Calculated properties

- AgRhCu₃ (P2/m, No. 10): DFT (PBEsol) volume of the unit cell 130.1 Å³, number of formula units Z 2